Simulation summary

Crystal	Space group	Theory	Cell volume (Z = 2) [Å³]
CsNa2PS4	I-42m	DFT (r2SCAN)	437.0